Within r²SCAN+U, barium yttrium cobalt oxide (Ba$_5$Y$_8$Co$_4$O$_{21}$) [I4/m] is found to have a total magnetic moment per atom of 0.32 μB/atom.
Within PBEsol+SOC, potassium cerium iron oxide (KCe$_2$FeO$_6$) [R-3] (remark: doubtful: the run may have ended in a false, metastable or unconverged electronic or spin state) is found to have a total magnetic moment per atom of 0.10 μB/atom.
MgNd$_2$O$_2$Sb$_2$Zn [P-4m2] was studied in DFT-HSE06 (remark: 4f moments left out), where its total magnetic moment per atom equals 0.00 μB/atom.
GeSi2O6 [C2] was studied in DFT-r2SCAN, where its total magnetic moment per atom equals 0.00 μB/atom.